Calculated properties

With r²SCAN, we obtain for BaIr2B2 (barium iridium boride) (I4/mmm) a volume of the unit cell of 177.6 Å³ and a number of atoms in the cell of 10. With r²SCAN, we obtain for ScCuGe (scandium copper germanide) (P-62m) a volume of the unit cell of 144.9 Å³ and a number of formula units Z of 3. With r²SCAN, we obtain for silicon nitride (Si3N4) (P2/m) a volume of the unit cell of 156.5 Å³, a number of atoms in the cell of 14 and a volume per atom of 11.18 Å³. With PET-MAD-S 1.6 (machine-learned potential), we obtain for Zr3TaV4Ge4 (zirconium tantalum vanadium germanide) (I4mm) a volume of the unit cell (24 atoms) of 394.1 Å³. Calculations on NbWTi2O8 (Immm) with GGA-PBE yield a volume of the unit cell (Z = 2) of 268.2 Å³ and a volume per atom of 11.18 Å³. With r²SCAN, we obtain for Ir3Cu5 intermetallic (R-3m) a volume of the unit cell (hexagonal axes) of 307.2 Å³ and a number of atoms in the cell of 24. Calculations on Cr3VS8 (chromium vanadium sulfide) (P6_3/mmc) with r²SCAN yield a volume of the unit cell of 433.0 Å³ and a number of formula units Z of 2. With r²SCAN, we obtain for Tl2Co5O10 (thallium cobalt oxide) (P-1) a volume of the unit cell of 218.4 Å³, a number of atoms in the cell of 17 and a volume per atom of 12.85 Å³. Calculations on MoNi2P12 (C2/c) with GGA-PBE yield a volume of the unit cell of 894.6 Å³ and a number of formula units Z of 4. With r2SCAN+D3(BJ)-ATM, we obtain for Pd2AgAl (P4/mmm) a volume of the unit cell (4 atoms) of 59.60 Å³. With r2SCAN+D3(BJ)-ATM, we obtain for rubidium hafnium chloride (Rb2HfCl6) (R-3) a volume of the unit cell (hexagonal axes, 27 atoms) of 770.0 Å³. With PBE+U, we obtain for CrMnFe2O6 (chromium manganese iron oxide) (P2_1/m) a volume of the unit cell of 204.4 Å³ and a number of atoms in the cell of 20.